Simulation summary

Q: What does r2SCAN give for SrPt2O6 (space group P-31m) (at 600 K)?
A: The phonon frequency at 50% of cumulative κ_lat (grain size 100 nm) is 68 1/cm and the phonon frequency at 90% of cumulative κ_lat (grain size 100 nm) is 199 1/cm.

Q: What does r²SCAN+rVV10 shifted to the HSE06 gap give for monoclinic C3H7N3O4S (space group P21/c)?
A: The photon energy at which the direct absorption coefficient reaches 1 μm⁻¹ is 6.42 eV, the theoretical absorption onset relative to the band gap is 0.11 eV, the photon energy at which the direct absorption coefficient reaches 10 μm⁻¹ is 6.50 eV, the absorption coefficient at 589 nm from direct transitions is 0.00 per μm and the theoretical maximum power conversion efficiency of a 0.5 μm thick solar cell from direct absorption is 0.0 %.

Task: estimate the r2SCAN result for tetragonal Ba2Ag3In4Sn (space group P-4m2).
Answer: ħω_p (intraband, unscreened) 4.27 eV, smallest eigenvalue of the unscreened plasma frequency tensor 3.01 eV, lowest plasmon energy 10.28 eV, negative of the ratio of the real to the imaginary part of the permittivity at 633 nm 0.33, solar absorptivity of the opaque material 38 % and visible light transmittance of a 10 nm film 30 %

Q: What does r²SCAN+rVV10 give for C2H6O6P2Pu (space group P21/c)?
A: The magnetic moment at the Pu site is 3.54 μB.

Q: What does evGW0 give for hexagonal antiperovskite Ba3SbN?
A: The theoretical energy gap is 1.53 eV.

Task: estimate the r2SCAN result for a neutral Zn-on-Mg antisite in SrMg2Zn9 (space group C2/m) (36-atom cell).
Answer: density of states N(E) averaged over approximately EF ± 0.4 eV 0.275 states/eV per atom

Task: estimate the r2SCAN result for MgAg2Al (space group P4/mmm).
Answer: ħω_p (intraband, unscreened) 7.45 eV, smallest eigenvalue of the unscreened plasma frequency tensor 7.11 eV, lowest plasmon energy 9.05 eV, negative of the ratio of the real to the imaginary part of the permittivity at 633 nm 0.42, solar absorptivity of the opaque material 28 % and visible light transmittance of a 10 nm film 16 %

Q: What does HSE06 give for FePdO4 (space group I41md)?
A: The theoretical spin-resolved band gap (one channel) is 1.67 eV.